DFT results

Within r2SCAN, ZrIn2 (I41/amd) is found to have an elastic constant C11 of 150 GPa, an elastic constant C12 of 66.9 GPa, an elastic constant C13 of 58.0 GPa, an elastic constant C33 of 151 GPa, an elastic constant C44 of 51.4 GPa and an elastic constant C66 of 62.1 GPa. Conduction electrons in AgTaS3 (#63) was studied in HSE06+SOC, where its thermoelectric power (TEP) at 600 K with doping of 1e+18 per cubic centimetre equals -273 μV/K, its thermoelectric power (TEP) at 600 K with doping of 1e+19 per cubic centimetre equals -294 μV/K, its thermoelectric power (TEP) at 600 K with doping of 1e+20 per cubic centimetre equals -130 μV/K and its thermoelectric power (TEP) at 600 K with doping of 1e+21 per cubic centimetre equals -53 μV/K. NbCoNiGa (F-43m) was studied in r2SCAN, where its heat of formation equals -0.31 eV/atom. Within r²SCAN+rVV10, Ac6MnGe2S14 (#143) is found to have a Bader partial charge averaged over Mn sites of 1.23 e, a Bader partial charge averaged over Ac sites of 2.10 e, a Bader partial charge averaged over Ge sites of 1.45 e and a Bader partial charge averaged over S sites of -1.19 e. a NiSb2 (110)/ZnSe (110) stack was studied in r²SCAN+rVV10 with HSE06 band edges (remark: this method failed a lab check: a barrier's change between two metals on one substrate), where its electron Schottky barrier equals 0.86 eV and its hole Schottky barrier equals 1.49 eV. A neutral Ge vacancy defect (Vac_Ge) in MnP-type NiGe (Ge-rich conditions) was studied in r2SCAN, where its formation energy before relaxation equals 2.03 eV and its net moment change equals 0.0 μB. Pt3CuAl3 (#160) was studied in r2SCAN, where its electronic density of states near the Fermi level (within about 0.2 eV) equals 0.417 states/eV per atom. Within r²SCAN+rVV10, Na4HgP2 (#166) is found to have a Bader partial charge averaged over Na sites of 0.81 e, a Bader partial charge averaged over Hg sites of -0.28 e and a Bader partial charge averaged over P sites of -1.48 e. Within HSE06, a random alloy of Pb0.75Sn0.25O (P4/nmm) is found to have a theoretical band gap of 1.24 eV. Sr2AgZn (#225) was studied in r2SCAN, where its interband part of Im ε(ω) at a photon energy of 3 eV equals 7.1 and its interband part of Im ε(ω) at a photon energy of 5 eV equals 4.3. A randomly mixed alloy of Ga0.1In0.9TaO4 (#13) was studied in r2SCAN, where its heat of formation equals -2.63 eV/atom. Hf2AlGe (#11) was studied in r2SCAN, where its DOS(EF) equals 0.44 per eV per atom.